Simulation summary

Calculations on tetragonal Ni3PtFe2Cr2 (I4mm, #107) with PBEsol yield a cell volume V of 181.5 Å³ and a number of formula units Z of 2. Calculations on alpha-bismuth tetratitanate with HSE06 yield a cell volume V of 833.0 Å³, a number of atoms in the cell of 68 and a volume per atom of 12.25 Å³. Calculations on monoclinic SnSi2O6 (C2, #5) with PBEsol yield a cell volume V of 253.9 Å³ and a number of formula units Z of 2. With PBE, we obtain for cubic perovskite calcium ruthenium trioxide (remark: not the ground state) a cell volume V of 60.08 Å³ and a number of atoms in the cell of 5. Calculations on Ba2GeSe4 (P21/m) with PBE yield a cell volume V (14 atoms) of 450.4 Å³ and a volume per atom of 32.17 Å³. Calculations on rhombohedral strontium hexafluorotitanate (R-3m, #166) with LDA yield a cell volume V (hexagonal axes) of 289.7 Å³, a number of formula units Z of 3 and a volume per atom of 12.07 Å³. With r2SCAN, we obtain for ScPtCuZn (F-43m) a cell volume V of 244.3 Å³ and a number of atoms in the cell of 16. Calculations on triclinic WNbNaO6 (P1, #1) with r2SCAN yield a cell volume V of 114.8 Å³ and a number of formula units Z of 1. Calculations on zinc oxide with PBE yield a cell volume V of 49.37 Å³ and a number of formula units Z of 2. Calculations on tetragonal Au2Sc (I4/mmm, #139) with PBEsol yield a cell volume V of 107.0 Å³ and a number of formula units Z of 2. With PBE, we obtain for chalcopyrite CuInS2 (I-42d) a cell volume V (16 atoms) of 349.4 Å³. Calculations on monoclinic Pb7O7BBr3 (C2/c, #15) with rVV10 yield a cell volume V (144 atoms) of 3181 Å³. Calculations on orthorhombic Zn3MgTe4 (Amm2, #38) with r²SCAN+SOC yield a cell volume V of 477.9 Å³ and a number of formula units Z of 2. Calculations on tetragonal InCuAg2 (I-4m2, #119) with MACE-MPA-0 (machine-learned potential) yield a cell volume V (8 atoms) of 139.8 Å³. Calculations on Sn3GeS4Se4 (P222) with LDA yield a cell volume V of 322.6 Å³ and a number of formula units Z of 1. With r²SCAN+rVV10, we obtain for tetragonal In2PdMg2 (I4/mmm, #139) a cell volume V of 603.9 Å³ and a number of atoms in the cell of 30. With r2SCAN, we obtain for Ba2SiSb4 (Cm) a cell volume V of 472.8 Å³ and a number of formula units Z of 2. Calculations on δ-GaSe (P63mc) with PBE+D3 yield a cell volume V of 403.0 Å³ and a number of atoms in the cell of 16. With vdW-DF3-opt2, we obtain for orthorhombic LuSe2S (Cmcm, #63) a cell volume V (Z = 4) of 337.1 Å³. With PBEsol, we obtain for InAl8 (I4/mmm) a cell volume V (Z = 2) of 310.5 Å³. With EAM (force field), we obtain for monoclinic Pd5Co2Fe3 (C2/m, #12) a cell volume V of 265.3 Å³ and a number of atoms in the cell of 20. With r²SCAN+SOC, we obtain for orthorhombic VTiHfN4 (Cmc21, #36) a cell volume V (28 atoms) of 279.8 Å³ and a volume per atom of 9.991 Å³. Calculations on monoclinic MoInO4F (C2/m, #12) with vdW-DF3-opt2 yield a cell volume V of 469.2 Å³, a number of atoms in the cell of 28 and a volume per atom of 16.76 Å³. Calculations on orthorhombic MgPbGeSnSe4 (Imma, #74) with PBEsol yield a cell volume V (Z = 4) of 781.5 Å³. Calculations on monoclinic Ir4Mo2NbTaSi4 (Pm, #6) with PBEsol yield a cell volume V of 171.8 Å³ and a number of formula units Z of 1. Calculations on monoclinic PdRb2Se4 (C2/m, #12) with r²SCAN+rVV10 yield a cell volume V of 424.1 Å³ and a number of formula units Z of 2. With r2SCAN, we obtain for cubic AlY3O (Pm-3m, #221) a cell volume V (5 atoms) of 105.1 Å³ and a volume per atom of 21.02 Å³. With r2SCAN, we obtain for hexagonal ScTlS2 (P63/mmc, #194) a cell volume V of 185.7 Å³, a number of formula units Z of 2 and a volume per atom of 23.21 Å³. Calculations on VRuCoAg (Pmmm) with PBEsol (remark: doubtful) yield a cell volume V of 52.36 Å³ and a number of atoms in the cell of 4. With PBEsol, we obtain for TaRh2Zn (I4/mmm) a cell volume V of 114.5 Å³ and a number of atoms in the cell of 8. Calculations on trigonal ordered In0.5Al0.5P0.5As0.5 (P3m1, #156) with PBEsol yield a cell volume V of 96.07 Å³ and a number of atoms in the cell of 4. With optB86b-vdW, we obtain for triclinic Al5Cu (P-1, #2) a cell volume V (Z = 1) of 92.74 Å³.